Simulation summary

Q: What does MACE-MPA-0+D3(BJ) (machine-learned potential) give for Mg3O6Y2 (R3m)?
A: The volume of the conventional unit cell (hexagonal axes) is 454.9 Å³ and the number of formula units Z is 3.

Q: What does r2SCAN give for CuEuS2SeY (Cmcm)?
A: The volume of the conventional unit cell is 542.6 Å³ and the number of atoms in the cell is 24.